According to PET-MAD-S 1.6 (machine-learned potential), YZrIn<sub>4</sub> in F-43m, #216 has a unit cell volume of 563.4 Å³, a number of formula units Z of 4 and a volume per atom of 23.48 Å³. At the DFT (LDA) level, B2 PdCu in Pm-3m shows a unit cell volume of 25.27 Å³ and a number of atoms in the cell of 2. At the DFT-r2SCAN level, Y<sub>2</sub>RuO<sub>6</sub> in P2<sub>1</sub>2<sub>1</sub>2<sub>1</sub>, #19 shows a unit cell volume of 461.2 Å³ and a number of atoms in the cell of 36. According to r2SCAN+rVV10, NaBaTbCl6 in P-31c has a unit cell volume (Z = 2) of 549.4 Å³ and a volume per atom of 30.52 Å³. At the GFN1-xTB (tight binding) level, NbW<sub>7</sub> in Im-3m, #229 shows a unit cell volume of 266.8 Å³ and a number of formula units Z of 2. At the SevenNet-0 (machine-learned potential) level, ScInN<sub>2</sub> in P-4m2, #115 shows a unit cell volume of 61.21 Å³ and a number of formula units Z of 1. At the r2SCAN+SOC level, TaRu3Ga2 in P4/mmm shows a unit cell volume (Z = 1) of 85.70 Å³. According to DFT-r2SCAN, In<sub>2</sub>NAs in P3m1, #156 has a unit cell volume (4 atoms) of 85.96 Å³. According to DFT-r2SCAN, Ca3MgB8O16 in P21 has a unit cell volume of 485.5 Å³, a number of formula units Z of 2 and a volume per atom of 8.670 Å³. At the r2SCAN+D3(BJ)-ATM level, Al4Se3S in P3m1 shows a unit cell volume of 194.3 Å³ and a number of formula units Z of 1. According to SevenNet-l3i5 (machine-learned potential), CoNi2Al3 in P-3m1 has a unit cell volume (Z = 1) of 71.32 Å³. At the DFT-r2SCAN level, La<sub>2</sub>Cr<sub>2</sub>C<sub>2</sub>N in C2/m, #12 shows a unit cell volume (14 atoms) of 202.6 Å³.